r2SCAN run on In5AlAs2Sb4 (P3m1) finished: a-axis lattice constant = 4.485 Å, c-axis length = 22.00 Å, calculated density = 5.364 g cm⁻³, mean nearest-neighbour distance = 2.705 Å